CaLaSi2 [Pmmn] by r2SCAN (remark: the magnetic order is undecided) => largest local moment 0.17 μB, saturation magnetization 0.06 T, absolute DOS spin polarization at E_F 21 %, ferromagnetic stabilization energy relative to the lowest competing magnetic order 2 meV per magnetic atom
Co5Ga8 [P4/mmm] by r2SCAN => largest local moment 1.00 μB, saturation magnetization 0.00 T, absolute DOS spin polarization at E_F 0.00 %, ferromagnetic stabilization energy relative to the lowest competing magnetic order -27 meV per magnetic atom
VOF [Fdd2] by r2SCAN+U => largest local moment 1.56 μB, saturation magnetization 0.00 T, ferromagnetic stabilization energy relative to the lowest competing magnetic order -10 meV per magnetic atom
MnTi2O5 [Cmcm] by HSE06 => largest local moment 4.10 μB, saturation magnetization 0.00 T, ferromagnetic stabilization energy relative to the lowest competing magnetic order -17 meV per magnetic atom
Gd2Mo4O15 [P21/c] by r2SCAN+U (remark: the magnetic order is undecided) => largest local moment 6.86 μB, saturation magnetization 0.00 T, ferromagnetic stabilization energy relative to the lowest competing magnetic order 0.0 meV per magnetic atom
ZnMnCl4 [R-3m] by r2SCAN+U+rVV10 => largest local moment 4.47 μB, saturation magnetization 0.00 T, ferromagnetic stabilization energy relative to the lowest competing magnetic order -2 meV per magnetic atom
CuAu-I-type MnPd by r2SCAN+rVV10 => largest local moment 4.10 μB, saturation magnetization 0.00 T, absolute DOS spin polarization at E_F 0.00 %, ferromagnetic stabilization energy relative to the lowest competing magnetic order -169 meV per magnetic atom [lab value: MnPd (CuAuI type, P4/mmm): ordered moment 4.4 μB (for Mn, 298 K, neutron diffraction)]
Ga4V2O9 [P-3c1] by HSE06 => largest local moment 1.53 μB, saturation magnetization 0.00 T, ferromagnetic stabilization energy relative to the lowest competing magnetic order -3 meV per magnetic atom